Calculations on orthorhombic SrMg2ZnF8 [Cmmm, No. 65] with r2SCAN yield a gap slope with pressure of 34.6 meV/GPa, a calculated gap slope with log volume of -3.10 eV, a calculated least direct gap slope with log volume of -2.90 eV and a hydrostatic bulk modulus of 89.6 GPa. With r²SCAN+U+rVV10, we obtain for orthorhombic CoMoSeO6 [P2_12_12, No. 18] a gap slope with pressure of -44.3 meV/GPa, a calculated gap slope with log volume of 2.51 eV, a calculated least direct gap slope with log volume of 2.03 eV, a log moment slope with log volume of 0.05 and a hydrostatic bulk modulus of 56.6 GPa. Calculations on orthorhombic Ca2ZnMoN4 [Pmn2_1, No. 31] with r2SCAN yield a gap slope with pressure of 17.2 meV/GPa, a calculated gap slope with log volume of -1.80 eV, a calculated least direct gap slope with log volume of -2.00 eV and a hydrostatic bulk modulus of 105 GPa. Calculations on orthorhombic Bi3SnO7 [C222_1, No. 20] with r2SCAN yield a gap slope with pressure of 1.5 meV/GPa, a calculated gap slope with log volume of -0.19 eV, a calculated least direct gap slope with log volume of -0.30 eV, a log moment slope with log volume of 0.64 and a hydrostatic bulk modulus of 126 GPa.